Calculated properties

Within r²SCAN, Sr<sub>2</sub>CrTaO<sub>6</sub> (space group P4/mbm, No. 127) (remark: not the ground state) is found to have a total magnetic moment per formula unit of 3.0 μB.

Within GGA-PBE, SrCuAs (space group P6<sub>3</sub>/mmc, No. 194) is found to have a total magnetic moment per formula unit of 0.00 μB.

Within MS-B86bl, RhNiCu2 (space group R-3m) (remark: another spin order may be lower) is found to have a total magnetic moment per formula unit of 0.86 μB.

Within r²SCAN, Rb2TaTe3O12 (space group R-3m) is found to have a total magnetic moment per formula unit of 0.00 μB.

Within r²SCANh, ZrSnN<sub>2</sub> (space group R3m, No. 160) is found to have a total magnetic moment per formula unit of 0.00 μB.

EuZn2PAs (space group P3m1) was studied in GGA-PBEsol (remark: another spin order may be lower), where its total magnetic moment per formula unit equals 6.99 μB.

Within r²SCAN, Tutton salt Tl<sub>2</sub>Cu(SO<sub>4</sub>)<sub>2</sub>·6H<sub>2</sub>O is found to have a total magnetic moment per formula unit of 1.00 μB.

tetragonal Zr<sub>2</sub>Cu was studied in GGA-PBE, where its total magnetic moment per formula unit equals 0.00 μB.